Task: estimate the PBEsol result for HfSiC<sub>2</sub> (No. 115).
Answer: bulk modulus 176 GPa

Q: What does PBEsol give for LiNi<sub>2</sub>Si (No. 225)?
A: The bulk modulus is 165 GPa.

Task: estimate the r2SCAN result for Mn<sub>2</sub>Ni<sub>2</sub>Ga (No. 166).
Answer: bulk modulus 141 GPa

Q: What does PBE give for TiCoGe (No. 189)?
A: The bulk modulus is 165 GPa.